With PBEsol, we obtain for HfNb2Mn3 (space group P4/mmm) a ΔEf of -0.17 eV/atom.
Calculations on the (Al_B + V_N) complex in h-boron nitride (space group P6₃/mmc, No. 194) with r²SCAN yield a (+1/0) level relative to the valence band maximum of 2.20 eV.
With rVV10, we obtain for C₆H₈Te₄ (space group P1, No. 1) (under 4 GPa) an electron effective mass m* of 0.65 m0.
With r²SCAN, we obtain for LaMgReO₆ (space group P312, No. 149) a convex hull distance ΔE_hull of 29 meV per atom, a cohesive energy per atom of 5.99 eV/atom, a mass density of 6.17 g cm⁻³ and a formation energy E_f calculated with spin–orbit coupling (SOC) of -2.620 eV/atom.
With r2SCAN+U, we obtain for K2Mn(SeO3)2 (space group R-3m) (remark: without LO-TO splitting) a highest Γ-point phonon frequency of 815 cm⁻¹.
With r²SCAN, we obtain for Bi2CdGeO6 (space group P21/c) a number of electrons in occupied 6s states per Bi atom of 1.7, an occupied Bi 6s band centre relative to the VBM of -8.13 eV, a number of electrons in occupied 6p states per Bi atom of 1.4, an occupied Bi 6p band centre relative to the VBM of -3.38 eV, a number of electrons in occupied 4d states per Cd atom of 9.9 and an occupied Cd 4d band centre relative to the VBM of -6.41 eV.
With r2SCAN shifted to the HSE06 gap, we obtain for BaNbO₂N (space group P4mm, No. 99) a direct absorption onset at α = 1 μm⁻¹ of 3.61 eV, a calculated absorption edge offset above Eg of 0.87 eV, a direct absorption onset at α = 10 μm⁻¹ of 4.54 eV, a 589 nm absorption coefficient due to k-conserving transitions of 0.00 per μm and a theoretical maximum power conversion efficiency of a 0.5 μm thick solar cell from direct absorption of 0.6 %.
Calculations on MgTiIrPt (space group F4̄3m, No. 216) with r²SCAN yield a Mg–Ir nearest-neighbor distance of 2.70 Å, a Mg–Pt nearest-neighbor distance of 2.70 Å and a Ti–Ir nearest-neighbor distance of 2.70 Å.
Calculations on Sc₃Mg₃Pd₂Au (space group P6̄2m, No. 189) with r²SCAN yield a N_3d(EF) of Sc in states/(eV·Sc atom) of 1.46, a N_4d(EF) of Pd in states/(eV·Pd atom) of 0.13 and a N_5d(EF) of Au in states/(eV·Au atom) of 0.068.
Calculations on BaCoSe2O8 (space group C2/m) with PET-OMat-S (machine-learned potential) yield a Hill shear modulus of 22.90 GPa, a VRH-averaged elastic modulus E of 58.26 GPa, a frequency of the highest optical mode at Γ in the computed cell of 862.7 cm⁻¹, a Poisson's ratio νH in the Hill approximation of 0.272, a longitudinal acoustic velocity (polycrystalline average) of 4.187 km s⁻¹ and a shear sound speed (polycrystalline) of 2.344 km s⁻¹.
With r2SCAN+rVV10, we obtain for a (102)-oriented surface of ordered BeSe₀.₅S₀.₅ (space group I4̄2d, No. 122) a γ_surf of 0.78 J/m².
Calculations on neutral V_O (site 3 of 3) in SrPdPO₅ (space group C2/c, No. 15) (32-atom simulation cell) with PBEsol yield a mean density of states in a window of roughly ±0.4 eV centred on EF of 0.301 states/eV per atom.
Calculations on the 4H-SiC(0001)/AuGa interface with r2SCAN with HSE06 band edges (remark: this method failed its lab check) yield a Schottky barrier Φn of 1.41 eV and a Schottky barrier Φp of 1.72 eV.
Calculations on the (Ag_Zn + Li_Zn) complex in ZnO (zinc oxide) with r²SCAN yield a minimum computed energy of the pair at 4.56 Å relative to the pair at its shortest separation (total charge -2) of -0.11 eV.
Calculations on Ga₄AlAs₃N₂ (space group C2, No. 5) with HSE06 yield a calculated smallest direct gap of 1.425 eV.
Calculations on Ba₂TeBr₂F (space group Ibam, No. 72) with r2SCAN+rVV10 yield a DOS(EF) (with SOC) of 0.17 per eV per atom.
Calculations on Sc4SbPTe2 (space group P2/m) with r²SCAN yield an elastic constant C46 of 16.0 GPa.
With r²SCAN, we obtain for the (110) surface of Sc4WRu5 (space group P4/mmm) (8.9 Å film) a mean density of states in a window of roughly ±0.2 eV centred on EF of 0.708 states/eV per atom.
With HSE06, we obtain for Zn₂CdHg₄STe₆ (space group Cm, No. 8) a ΔEf of -0.40 eV/atom.
Calculations on In₃Al₂GaP₆ (space group C2/m, No. 12) with PBEsol yield a mean density of states in a window of roughly ±0.4 eV centred on EF of 0.456 states/eV per atom, a frequency of the highest optical mode at Γ in the computed cell of 295.7 cm⁻¹ and an excess enthalpy over a mechanical mixture of R3̄m InAlP₂ and R3̄m InGaP₂ of 1.065 meV per atom.
With r²SCAN, we obtain for LaPd5P (space group P4/mmm) a resistivity × MFP, worst axis of 24.7 ×10⁻¹⁶ Ω m².
Calculations on LaMg₂Bi₂ (space group P3̄m1, No. 164) with r2SCAN+rVV10 yield a calculated VBM–CBM gap of 0.00 eV.
Calculations on ZrRu₂N (space group P4/nmm, No. 129) with PBEsol+DMFT yield a largest screened d-shell local moment in the paramagnetic phase of 0.433 μ_B, a max. instantaneous d moment of 1.633 μ_B and a quasiparticle mass enhancement 1/Z of 1.442.
Calculations on Sr₄Mg₂In₆Al₇Cd (space group C2, No. 5) (closely spaced impurity pair) with MACE-MPA-0 (machine-learned potential) yield an energy change ΔE on forming the pair from isolated defects of -0.036 eV.